r²SCAN+rVV10 run on cubic Be3MgTe4 (P-43m) finished: cell volume = 200.5 Å³, number of atoms in the cell = 8
PBEsol run on Zn2Sn2As3Sb (C2) finished: unit-cell volume = 422.8 Å³, number of formula units Z = 2